* Hf₃Zr₄N₇ (space group Immm): DFT-r2SCAN volume of the unit cell 331.2 Å³, number of atoms in the cell 28
* MgZnS2 (space group I-42d): r²SCAN+D4 cell volume V 334.1 Å³, number of formula units Z 4
* CuOCl (space group Pna2₁): r²SCAN+D3(BJ) unit-cell volume (Z = 16) 824.5 Å³
* anatase TiO₂ (space group I4₁/amd): DFT (LDA) volume of the conventional unit cell 132.9 Å³, number of formula units Z 4
* TiTaCo6 (space group Pmm2): DFT-r2SCAN (remark: doubtful) conventional cell volume (Z = 1) 96.56 Å³
* GdNi₇O₁₂ (space group Im3̄): DFT-r2SCAN unit cell volume 367.2 Å³, number of atoms in the cell 40
* CsRb3Mn2Sb4 (space group Amm2): MACE-MPA-0 (machine-learned potential) cell volume 757.0 Å³, number of formula units Z 2
* TaCo (space group Pnma): BEEF-vdW unit cell volume 115.5 Å³, number of atoms in the cell 8
* LiBrCl₂ (space group C2/m): r²SCAN+rVV10 unit cell volume 181.2 Å³, number of atoms in the cell 8
* NbS₂Br₂ (space group P1̄): rev-vdW-DF2 cell volume V (10 atoms) 242.4 Å³
* Ba2YNi4O8 (space group Cmmm): MACE-MPA-0 (machine-learned potential) volume of the unit cell (Z = 2) 418.2 Å³, volume per atom 13.94 Å³
* LaPdGa2Si (space group Imm2): DFT-r2SCAN volume of the unit cell (Z = 2) 189.9 Å³, volume per atom 18.99 Å³
* RuPtAgAl (space group F4̄3m): DFT-r2SCAN volume of the conventional unit cell 236.8 Å³, number of atoms in the cell 16, volume per atom 14.80 Å³
* BaMoSe₄ (space group I4₁/a): DFT-r2SCAN volume of the unit cell (Z = 4) 779.5 Å³
* Mg₂W₃O₈ (space group P6₃mc): r²SCAN+U conventional cell volume (26 atoms) 288.1 Å³
* zinc-blende InP (space group F4̄3m): GFN1-xTB (tight binding) unit cell volume 213.3 Å³, number of atoms in the cell 8
* Ni2SeTe (space group P-6m2): revPBE unit cell volume 69.33 Å³, number of atoms in the cell 4
* W₅RuOsIr₅ (space group P2/m): DFT-r2SCAN unit cell volume 352.6 Å³, number of atoms in the cell 24
* Pd₅Al₆ (space group P3̄m1): DFT-r2SCAN unit-cell volume (11 atoms) 165.2 Å³
* SrCdMnF₆ (space group P4₂nm): r²SCAN+U unit cell volume (Z = 2) 284.0 Å³, volume per atom 15.78 Å³
* Ti₃Mn₄Al (space group P4/mmm): DFT-r2SCAN volume of the unit cell 112.8 Å³, number of atoms in the cell 8
* Nb₃FeNi (space group Fmmm): DFT-r2SCAN conventional cell volume 623.8 Å³, number of formula units Z 8
* ZnGe (space group Cm): DFT-HSE06 unit cell volume (8 atoms) 161.6 Å³
* In₃Al₂P₃Sb₂ (space group R3m): PET-OMat-S+D3(BJ) (machine-learned potential) cell volume V (hexagonal axes) 802.5 Å³, number of formula units Z 3
* MgAg₂GeTe₄ (space group I4̄): PET-MAD-S 1.6 (machine-learned potential) conventional cell volume (16 atoms) 510.7 Å³, volume per atom 31.92 Å³
* LaIr₂Sn₂ (space group P4/nmm): DFT-r2SCAN unit-cell volume (Z = 2) 219.1 Å³
* Au3Zn (space group P-6m2): MACE-MPA-0 (machine-learned potential) cell volume V (Z = 1) 69.47 Å³
* MgZrO₃ (space group R3̄): r²SCAN+rVV10 unit cell volume (hexagonal axes, Z = 6) 345.3 Å³, volume per atom 11.51 Å³
* zinc-blende Si₀.₅Ge₀.₅: AM05 unit-cell volume (8 atoms) 170.3 Å³
* NdAl₃C₃ (space group P6₃/mmc): r²SCANh cell volume (Z = 2) 183.7 Å³, volume per atom 13.12 Å³
* In₄AsP₃S₈Se₈ (space group C2): PET-OMat-S+D3(BJ) (machine-learned potential) cell volume V (48 atoms) 1232 Å³
* Ga3AsTe3 (space group R3m): DFT-PBEsol unit cell volume (hexagonal axes, Z = 3) 553.1 Å³